DFT results

r2SCAN+rVV10 run on SrLaAuTe2Se [Cmcm] finished: enthalpy of formation = -1.55 eV/atom
r²SCAN run on SrMg4Ag5 [P4/mmm] finished: enthalpy of formation = -0.17 eV/atom
RPBE run on antifluorite rubidium oxide [Fm-3m] finished: enthalpy of formation = -0.75 eV/atom; vs observed: formation enthalpy -339 kJ/mol, or -1.17 eV/atom (298 K)
r²SCAN run on Li4PbRhO6 [C2] finished: enthalpy of formation = -1.58 eV/atom
MACE-MPA-0 (machine-learned potential) run on Ge6SSeTe4 [P-3m1] finished: enthalpy of formation = -0.12 eV/atom
r2SCAN+rVV10 run on K2SmTmTe4 [P2/m] finished: enthalpy of formation = -1.65 eV/atom
rMS-RPBEl run on Al3B2P3N2 [R3m] (remark: doubtful: it includes the strain energy of another functional's geometry) finished: enthalpy of formation = -0.15 eV/atom
r²SCAN run on half-Heusler YNiSb finished: enthalpy of formation = -0.99 eV/atom